Q: What does GLLB-SC give for zinc silicon nitride (ZnSiN2) in P3m1 ((10-10) biaxial strain, ε = -1%)?
A: The mean electron effective mass is 0.28 electron masses.

Task: estimate the LDA result for CaCN2 in R-3m.
Answer: mean electron effective mass 0.59 electron masses

Task: estimate the r2SCAN+rVV10 result for MgIn2Te4 in I-42m.
Answer: mean electron effective mass 0.16 electron masses

Q: What does PBEsol give for CuAu-ordered GaAs0.5P0.5 in P-4m2?
A: The mean electron effective mass is 0.07 electron masses.

Q: What does GFN1-xTB (tight binding) give for zinc-blende boron phosphide (external pressure of 12 GPa)?
A: The mean electron effective mass is 0.51 electron masses.
When BP (zincblende, F-43m) at ambient pressure is measured, the electron mass is 0.67 m_e (300 K).

Task: estimate the PBE+D3(BJ) result for WSeTe in R3m.
Answer: mean electron effective mass 0.43 electron masses

Q: What does r2SCAN give for Sr6Si2NH in I4/m?
A: The mean electron effective mass is 0.31 electron masses.

Task: estimate the LDA result for t-zirconia.
Answer: mean electron effective mass 0.72 electron masses